Q: What does r2SCAN with HSE06 band edges give for a Li dopant on a Sr site in Sr2Sn (space group Pnma) (multiplicity 4, Wyckoff letter c, fractional position 0.15, 0.25, 0.57)?
A: The (0/−) acceptor level above the valence band is 0.01 eV and the (0/−) acceptor level below the conduction band is 0.58 eV.

Task: estimate the r²SCAN result for YAl3C3 (space group P6_3/mmc).
Answer: B/G 1.14, longitudinal sound velocity vL 9.64 km/s, S-wave velocity VS 6.12 km/s, Debye sound velocity vD 6.73 km/s, θD 863 K and lower limit of lattice thermal conductivity 2.3 W/(m·K)